At the r²SCAN level, Zr2AgIn2 in C2/m shows an average partial charge on zirconium by Bader partitioning of 0.89 e, an average partial charge on silver by Bader partitioning of -0.81 e and an average partial charge on indium by Bader partitioning of -0.48 e.
At the r²SCAN level, Ca2AgPtIn4 in Amm2 shows a volumetric mass density of 7.514 g/cc, a mean distance to the closest neighbouring atom of 2.858 Å, a lattice parameter a of 7.716 Å, a b-axis lattice constant of 4.519 Å, a c lattice constant of 10.68 Å and an avg. distance from Pt to its 9 NNs of 2.924 Å.
At the r²SCAN+rVV10 level, Y2Se2S(010) surface in Immm (Y2Se2S-terminated, with Y2Se2S beneath) shows a direction-averaged surface stress (tensile positive) of 0.5 N/m.
At the r²SCAN + SOC level, free holes in LaGa3(BO3)4 in R32 (remark: The holes are so heavy that they may hop rather than move in bands, which the calculation assumes) shows a Seebeck coefficient (1e+18 cm⁻³ doping, 300 K) of 748 uV/K, a Seebeck coefficient (1e+19 cm⁻³ doping, 300 K) of 550 uV/K, a Seebeck coefficient (1e+20 cm⁻³ doping, 300 K) of 353 uV/K and a Seebeck coefficient (1e+21 cm⁻³ doping, 300 K) of 164 uV/K.
According to r²SCAN+U+rVV10, Au8RuV7O32 in Cmm2 has a formation energy per atom of -1.24 eV atom⁻¹.
According to r²SCAN, SrNiIrB2 in I-4m2 has a reflection dip wavelength λ_dip of 440 nm and a R_min at the reflectivity dip of 34 %.
According to r²SCAN+U+rVV10, CuMgTeSe3O10 in P1 has a maximum local magnetic moment of 0.69 μ_B, a magnetic polarization J of 0.00 T and an energy change from FM to the most stable non-FM ordering of -5 meV per magnetic atom.
At the r²SCAN level, Mo2AsS2 in P2_1/m shows an average volume per atom of 17.2 Å³ per atom.
According to r²SCAN, HfRhP in Pnma has a lattice parameter a of 6.451 Å, a b-axis lattice constant of 3.768 Å, a c lattice constant of 7.377 Å, a volumetric mass density of 11.57 g/cc, a mean distance to the closest neighbouring atom of 2.502 Å and a minimum first-shell coordination distance d_min of Rh of 2.419 Å.
According to r²SCAN, LiAuC2 in P-6m2 has a G_VRH of 25.67 GPa, an isotropic Young's modulus in the Voigt–Reuss–Hill (VRH) scheme of 66.76 GPa, a second-order elastic constant C11 of 35.65 GPa, a second-order elastic constant C12 of 22.18 GPa, a second-order elastic constant C13 of 5.47 GPa and a second-order elastic constant C33 of 613.9 GPa.
According to AM05, zirconium carbosulfide MAX phase in P6_3/mmc (under biaxial strain of -3% in the (10-10) plane) has an electronic density of states near the Fermi level (within about 0.2 eV) of 0.180 states/eV per atom.
According to r²SCAN+U, CaVO2 in R-3m has an average volume per atom of 11.6 Å³ per atom.
According to r²SCAN, BaAgSi in Immm has a Ba 5p PDOS per atom integrated over occupied states of 6.0, a DOS-weighted average of E − EF over occupied Ba 5p states of -13.77 eV, an Ag 4d PDOS per atom integrated over occupied states of 9.8, a DOS-weighted average of E − EF over occupied Ag 4d states of -5.12 eV, a Si 3p PDOS per atom integrated over occupied states of 3.6 and a DOS-weighted average of E − EF over occupied Si 3p states of -2.30 eV.
At the r²SCAN level, HfTaMnFe in F-43m shows an average QTAIM atomic volume of Hf of 12.8 Å3, an average QTAIM atomic volume of Ta of 15.5 Å3, an average QTAIM atomic volume of Mn of 14.8 Å3 and an average QTAIM atomic volume of Fe of 15.5 Å3.
According to r²SCAN+U+rVV10, CrSbF10 in P2_1/c has an E_hull of 0.0 meV atom⁻¹, a volumetric mass density of 3.91 g/cc and a formation enthalpy with spin-orbit coupling of -2.365 eV atom⁻¹.
According to r²SCAN+rVV10, Ga2AsP (100) [zincblende (110)] covered by YGe (111) has a smallest cross-interface atomic separation of 2.47 Å and an interface dipole of -1.08 eV.
According to r²SCAN+rVV10, K2CuCrS4 in Fddd has a free-carrier plasma frequency of 0.99 eV, an rms Fermi velocity ⟨v_F²⟩^(1/2) of 1.33 ×10⁵ m/s, a figure of merit ρ0λ of 77.0 ×10⁻¹⁶ Ω m², a minimum plasma energy ħω_p of 0.25 eV, a plasma frequency along the direction where it is highest of 1.46 eV and a product of bulk resistivity and mean free path (ρ0λ) along the optimal axis of 37.3 ×10⁻¹⁶ Ω m².
According to r²SCAN+rVV10 with HSE06 band edges, a Mo interstitial (Mo_i) in 2H-tungsten diselenide in P6_3/mmc (at the chemical potential limit most favorable to the defect) (remark: further charges may be stable) has a defect formation energy at the valence band maximum (q = +2) of 4.01 eV, a defect formation energy at the valence band maximum (q = +1) of 4.81 eV, a defect formation energy at the valence band maximum (q = 0) of 5.97 eV, a defect formation energy at the valence band maximum (q = -1) of 7.16 eV and a defect formation energy at the valence band maximum (q = -2) of 8.67 eV.
At the r²SCAN+rVV10 shifted to the HSE06 gap level, BaYAuSeS2 in Cmcm shows a refractive index n along [100] at λ = 589 nm of 2.81, a refractive index n along [010] at λ = 589 nm of 2.73 and a refractive index nc at 589 nm of 2.83.
At the r²SCAN level, Sc6PTe3S2 in C2/m shows an ε2^inter(3 eV) of 5.9 and an ε2^inter(5 eV) of 7.9.
According to r²SCAN+U, RbPuO4 in P21/c has an average QTAIM atomic volume of Rb of 25.3 Å3, an average QTAIM atomic volume of Pu of 13.6 Å3 and an average QTAIM atomic volume of O of 15.7 Å3.
At the r²SCAN level, MoPd5Cu4 in P4/mmm shows an elastic stiffness constant C11 of 272 GPa, an elastic stiffness constant C12 of 128 GPa, an elastic stiffness constant C13 of 171 GPa, an elastic stiffness constant C33 of 205 GPa, an elastic stiffness constant C44 of 111 GPa and an elastic stiffness constant C66 of 62.6 GPa.
According to r²SCAN, Mg3Hf2In3 in Pmmm has a bulk modulus B of 78 GPa.
At the r²SCAN+rVV10 level, ordered Hf0.75Ti0.25S1.5Se0.5 in C2/m shows a formation energy per atom of -1.71 eV atom⁻¹.